DFT results

monoclinic Fe₄NiMgO₈ in #12, at a temperature of 600 K
functional: r2SCAN+U
phononic part of the thermal conductivity for heat flow along the crystallographic a axis: 11 W/mK
lattice thermal conductivity along the b axis: 11 W/mK
phonon thermal conductivity parallel to c: 10 W/mK

triclinic NiCa₂Te₄O₁₀Cl₂ in #2, at a temperature of 300 K
functional: r2SCAN+U
lattice thermal conductivity: 1.4 W/mK
lattice thermal conductivity without isotope scattering: 1.4 W/mK
lattice thermal conductivity at a crystallite size of 100 nm: 1.3 W/mK
lattice contribution to the thermal diffusivity: 0.72 mm²/s
heat capacity at constant volume (Cv): 2.01 MJ/(m³ K)
heat-capacity-weighted anharmonic linewidth (% of frequency): 3.6

orthorhombic MnBa₂S₃ in #62, at a temperature of 600 K
functional: r2SCAN+rVV10
lattice thermal conductivity: 1.3 W/mK
lattice thermal conductivity without isotope scattering: 1.3 W/mK
lattice thermal conductivity at a crystallite size of 100 nm: 1.0 W/mK
lattice contribution to the thermal diffusivity: 0.83 mm²/s
heat capacity at constant volume (Cv): 1.52 MJ/(m³ K)
heat-capacity-weighted anharmonic linewidth (% of frequency): 3.6

cubic HfCa₆S₈ in #225, at a temperature of 600 K
functional: r2SCAN
lattice thermal conductivity: 2.8 W/mK
lattice thermal conductivity without isotope scattering: 2.8 W/mK
lattice thermal conductivity at a crystallite size of 100 nm: 2.1 W/mK
lattice contribution to the thermal diffusivity: 1.6 mm²/s
heat capacity at constant volume (Cv): 1.69 MJ/(m³ K)
heat-capacity-weighted anharmonic linewidth (% of frequency): 2.4